* Sc2Ge0.7Si1.3O7 (C2/m), disordered solid solution: HSE06 hybrid DFT calculated energy band gap 6.42 eV
* Eu3BiV4O16 (C222): HSE06 hybrid DFT calculated energy band gap 2.99 eV
* FeCoPt (Imm2), (100) surface, 3.9 Å film: DFT (PBEsol) calculated energy band gap 0.00 eV
* BaMgBiH(11-20) surface (P3m1), film thickness 12.0 Å: MS-PBEl calculated energy band gap 1.38 eV